Simulation summary

Ag1 Cu7 (space group Pmmm, #47) was studied in r2SCAN, with independent particles, where its optical constant k of the film at 193 nm equals 1.56, its 193 nm refractive index (RI) of the film equals 1.07 and its thickness giving an optical density (OD) of 3 at a wavelength of 193 nm equals 72 nm. delafossite CuGaO2 (space group R-3m) was studied in r2SCAN+U with the gap of HSE06, with independent particles, where its optical constant k of the film at 193 nm equals 1.60 and its 193 nm refractive index (RI) of the film equals 1.85.